Calculated properties

With r2SCAN + SOC, we obtain for holes in CuGeIrS4 (Imma) (remark: The undoped crystal's own electrons and holes change the coefficient by 10 μV/K or more up to 10¹⁹ per cm³ at 900 K, and the second set's often at heavier doping and lower temperature too. Those values, of which some even have their sign reversed, hang on the gap, and on giving electrons and holes the same relaxation time. r2SCAN usually makes a gap too narrow. HSE06 gives these bands a gap of 1.37 eV) an absolute Seebeck coefficient S(T = 300 K) at doping level N = 1e+18 cm⁻³ of 557 μV/K, an absolute Seebeck coefficient S(T = 300 K) at doping level N = 1e+19 cm⁻³ of 361 μV/K, an absolute Seebeck coefficient S(T = 300 K) at doping level N = 1e+20 cm⁻³ of 182 μV/K and an absolute Seebeck coefficient S(T = 300 K) at doping level N = 1e+21 cm⁻³ of 75 μV/K.

With r2SCAN+rVV10, we obtain for AsF5 (P6_3/mmc, hexagonal) a bulk elastic modulus of 16 GPa.

Calculations on HfN5Ti5 (C2/m, monoclinic) with r²SCAN yield a r.m.s. amplitude of vibration of nitrogen parallel to the a axis at 298 K of 0.059 Å, an rms displacement of N along the b axis at 298 K of 0.060 Å and a root-mean-square displacement of nitrogen along the c axis at 298 K of 0.059 Å.

With r2SCAN + SOC, we obtain for C28H26Si2 (P-1, triclinic) a SOC-induced valence-band spin splitting of 0.00 meV, a spin-splitting coefficient αVB of 0.00 eV Å, a conduction-band spin splitting of 0.00 meV and a linear spin-splitting coefficient of the conduction band of 0.00 eV Å.

With r²SCAN, we obtain for Ge2Ni8Si (Immm, orthorhombic) a real part of the dielectric function at 633 nm of -10 and an imaginary part of the dielectric constant at a wavelength of 633 nm of 17.

With LDA, we obtain for InMoO4 (Cmmm, orthorhombic) a ΔHf of -2.10 eV/atom.

Calculations on Ba2N3Nb (C2/c, monoclinic) with r²SCAN yield a position of the strongest infrared absorption band of 678 1/cm, an intensity of the strongest infrared line of 1992 km/mol, a sum of IR intensities of 7784 km/mol and a frequency of the highest polar LO mode of 900 1/cm.

With r2SCAN shifted to the HSE06 gap, we obtain for AgCrTiS4 (Cm) a refractive index in the long-wavelength limit of 3.43, an ε∞ of 11.7, an optical constant n at 589 nm of 3.59, a double refraction at long wavelengths of 0.359, a birefringence at 589 nm of 0.949 and a photon energy at which the direct absorption coefficient reaches 1 μm⁻¹ of 1.16 eV.

With r²SCAN, we obtain for IrLa2RhSn4 (Amm2, orthorhombic) a D(EF) of 0.44 per eV per atom.

With r²SCAN, we obtain for GdPdSb (P6_3mc, hexagonal) a Fermi-level density of states g(EF) in the presence of SOC of 0.09 per eV per atom.

Calculations on AgZn2Al (Pmmm) with r²SCAN yield a closest Zn–Zn contact distance of 2.63 Å and a shortest Ag–Al bond length of 2.68 Å.

Calculations on F5PbY (C2/c, monoclinic) with r2SCAN shifted to the HSE06 gap + SOC yield a refractive index in the long-wavelength limit of 1.72, an ε∞ of 2.94, an optical constant n at 589 nm of 1.74, a double refraction at long wavelengths of 0.020, a birefringence at 589 nm of 0.020 and a νd of 46.

Calculations on LiCdZnF6 (P42nm) with r²SCAN yield a net magnetization of 0.11 T and a spin polarization ratio at the Fermi level of -100 %.

With r²SCAN, we obtain for B3Cd5ClO9 (Cm, monoclinic) (remark: signs depend on the cell's orientation) an electronic contribution to the Pockels coefficient r13 of 0.37 pm/V, an electronic contribution to the Pockels coefficient r11 of 0.54 pm/V, an electronic contribution to the Pockels coefficient r62 of -0.75 pm/V, an electronic contribution to the Pockels coefficient r33 of 0.20 pm/V, an electronic contribution to the Pockels coefficient r31 of 0.49 pm/V and an electronic contribution to the Pockels coefficient r23 of -0.52 pm/V.

With r²SCAN, we obtain for Au3GeMg (P-1, triclinic) a Fermi-level density of states g(EF) in the presence of SOC of 0.24 per eV per atom.

Calculations on F6K2U (P-62m, hexagonal) with r2SCAN+U shifted to the HSE06 gap yield an index of refraction at 589 nm for light polarized perpendicular to the c-axis of 1.54 and a refractive index along the c axis at 589 nm of 1.55. Experiment gives F6K2U (phase not stated) a refractive index of 1.512 (at 589 nm, greatest principal value).